compound, space group, functional, total spin moment [μB/formula unit]
PdPS, Pbcn, HSE06+D3, 0.00